Computed values

[r2SCAN meta-GGA] cubic MgCuAs (F-43m, No. 216): net magnetic moment = 0.00 μB per formula unit
[r2SCAN meta-GGA] cubic NaHoIn₆ (Fm-3m, No. 225) (remark: 4f moments left out): total magnetic moment = 0.00 μB/formula unit
[r2SCAN meta-GGA] stannite Cu2CdSnSe4 (I-42m): net magnetic moment = 0.00 μB per formula unit
[HSEsol] monoclinic Mg₇Cd₇Zn₁₃SnTe₂₈ (C2, No. 5): magnetic moment = 0.00 μB per formula unit
[r2SCAN meta-GGA] Na2CuFeO4 (P21/m): total spin moment per formula unit = 0.00 μB
[r2SCAN meta-GGA] monoclinic CrVSe₃ (P2₁/m, No. 11): net moment = 0.00 μB per formula unit
[r2SCAN meta-GGA] rhombohedral Sc₄CoCu₂Ga (R-3m, No. 166): net magnetic moment = 0.1 μB/formula unit
[DFT (PBE)] monoclinic In₂Mo₃O₁₂ (C2, No. 5): total magnetic moment = 0.00 μB/formula unit
[r²SCAN+rVV10] monoclinic Mn₂(CN₂)S₂ (C2/m, No. 12): total magnetic moment per formula unit = 0.00 μB
[r²SCAN+U] monoclinic MoO₃ (Pc, No. 7): net moment = 0.00 μB per formula unit
[r²SCAN+rVV10] KSrMg2Sn2 (P4/nmm): net magnetic moment = 0.00 μB per formula unit
[r²SCAN+rVV10] Tl2HgTcCl8 (P-1): magnetic moment = 0.00 μB per formula unit
[r2SCAN meta-GGA] ScAg2Sn (P63/mmc): total spin moment per formula unit = 0.00 μB
[r2SCAN meta-GGA] trigonal Na₂Bi₂Ga₂O₇ (P-3, No. 147): net magnetic moment = 0.00 μB/formula unit
[DFT-LDA] tetragonal TaMo₂CrN₂ (P4mm, No. 99) (remark: another spin order may be lower): total spin moment = 1.87 μB/formula unit
[HSE06+D3] monoclinic InTaS₄ (P2₁/c, No. 14): total magnetic moment = 0.00 μB per formula unit